Simulation summary

wurtz-stannite Li2CdSnS4 | DFT (PBE) | unit cell volume: 378.2 Å³ | number of formula units Z: 2
cubic HfV3C4 [Pm-3m, #221] | PET-MAD-S 1.6 (machine-learned potential) | unit cell volume: 79.46 Å³ | number of formula units Z: 1
hexagonal Zr3Ge3N8 [P-6, #174] | DFT (PBEsol) | unit cell volume (Z = 1): 205.4 Å³
rhombohedral Zn3InGaS6 [R3m, #160] | r²SCAN+D3(BJ) | unit cell volume (hexagonal axes, 33 atoms): 667.0 Å³
rhombohedral Cd2In2Se5 [R3m, #160] | r²SCAN+rVV10 | unit cell volume (hexagonal axes): 747.9 Å³ | number of formula units Z: 3
PdAgO2 [Pmna] | rev-vdW-DF2+U | unit cell volume: 108.7 Å³ | number of atoms in the cell: 8
orthorhombic NbPd3 [Pmmn, #59] | r2SCAN meta-GGA | unit cell volume (Z = 2): 122.3 Å³ | volume per atom: 15.29 Å³
hexagonal Ta5Ge3B [P6_3/mcm, #193] | r²SCAN+rVV10 | unit cell volume: 270.4 Å³ | number of formula units Z: 2 | volume per atom: 15.02 Å³
Ti2Nb2N3 [I4/mmm] | PET-OMat-S (machine-learned potential) | unit cell volume: 161.5 Å³ | number of atoms in the cell: 14
cubic Mg(NO3)2 [Pa-3, #205] | r2SCAN meta-GGA | unit cell volume: 430.6 Å³ | number of atoms in the cell: 36
tetragonal USb2 [P4/nmm, #129] | PET-OMat-S (machine-learned potential) | unit cell volume (Z = 2): 162.1 Å³ | volume per atom: 27.02 Å³
cubic Ti2RuSi [Fm-3m, #225] | r2SCAN meta-GGA | unit cell volume (Z = 4): 233.0 Å³ | volume per atom: 14.56 Å³
hexagonal Hf4InC2Sb [P-6m2, #187] | r2SCAN meta-GGA | unit cell volume: 139.2 Å³ | number of formula units Z: 1
trigonal Au3Cu2 [P-3m1, #164] | PET-MAD-S 1.6 (machine-learned potential) | unit cell volume: 82.26 Å³ | number of atoms in the cell: 5
TiMoN2 [P-6m2] | DFT (PBE) | unit cell volume (4 atoms): 39.22 Å³
tetragonal InGa2Al2N5 [I-4m2, #119] | MS-B86bl | unit cell volume: 238.5 Å³ | number of formula units Z: 2
monoclinic Rb2AcYS4 [P2/m, #10] | r²SCAN+SOC | unit cell volume (Z = 1): 242.1 Å³
Th3P4-type La3Te4 | r2SCAN meta-GGA | unit cell volume: 917.3 Å³ | number of atoms in the cell: 28
trigonal ZrHfSnSe6 [P3m1, #156] | r²SCAN+rVV10 | unit cell volume: 232.3 Å³ | number of formula units Z: 1 | volume per atom: 25.81 Å³
InY2AlN4 [P-4m2] | DFT (PBEsol) | unit cell volume: 117.2 Å³ | number of atoms in the cell: 8
U2CoC2 [I4/mmm] | r2SCAN meta-GGA | unit cell volume (10 atoms): 137.7 Å³ | volume per atom: 13.77 Å³
SiGe3N4O2 [P1] | SevenNet-l3i5 (machine-learned potential) | unit cell volume: 136.3 Å³ | number of formula units Z: 1
LaRu2P2 [I4/mmm] | MACE-MPA-0 (machine-learned potential) | unit cell volume (Z = 2): 175.8 Å³
hexagonal La2AuZnSi2 [P-6m2, #187] | HSE06 hybrid DFT | unit cell volume (6 atoms): 138.6 Å³ | volume per atom: 23.11 Å³
orthorhombic ZrCuHg [Pnma, #62] | r2SCAN meta-GGA | unit cell volume: 216.7 Å³ | number of formula units Z: 4
monoclinic Al5Ga3As6Sb2 [Cm, #8] | GFN1-xTB (tight binding) | unit cell volume: 746.0 Å³ | number of atoms in the cell: 32
rhombohedral ZnSiN2 [R3m, #160] | PET-OMAD-S+D3(BJ) (machine-learned potential) | unit cell volume (hexagonal axes, 12 atoms): 123.1 Å³ | volume per atom: 10.26 Å³
chalcopyrite AgAlS2 | SCAN | unit cell volume: 336.6 Å³ | number of formula units Z: 4
rhombohedral Sr2SbI [R-3m, #166] | DFT (PBE) | unit cell volume (hexagonal axes): 489.2 Å³ | number of formula units Z: 3 | volume per atom: 40.77 Å³
triclinic Al4V2O11 [P-1, #2] | r²SCAN+D4 | unit cell volume (17 atoms): 232.1 Å³
triclinic Zr3TiTa6Si8 [P1, #1] | HSE06 hybrid DFT | unit cell volume: 291.4 Å³ | number of atoms in the cell: 18
tetragonal Zr3Cu2 [I4/mmm, #139] | DFT-LDA | unit cell volume (Z = 2): 173.6 Å³ | volume per atom: 17.36 Å³